DFT results

DFT-HSE06 predicts that a copper antisite on the germanium site in BaCu$_{6}$Ge$_{2}$S$_{8}$ (#57) (multiplicity 4, Wyckoff letter c, fractional position 0.01, 0.25, 0) has a (2-/3-) thermodynamic transition level above the valence band edge of 1.76 eV and a (2-/3-) thermodynamic transition level below the conduction band edge of 0.33 eV. DD-RSH-CAM gives an aluminum self-interstitial in Ca$_{3}$Al$_{2}$O$_{6}$ (#139) (remark: further charges may be stable) a (3+/2+) thermodynamic transition level above the valence band edge of 4.50 eV, a (3+/2+) thermodynamic transition level below the conduction band edge of 1.39 eV, a (2+/+) thermodynamic transition level above the valence band edge of 4.85 eV and a (2+/+) thermodynamic transition level below the conduction band edge of 1.04 eV.